At the r2SCAN, of the electrons alone, at long wavelengths level, B₈CaO₁₆Sr₃ (P1̄, No. 2) shows a birefringence magnitude of 0.091 and a refractive index n of 1.653.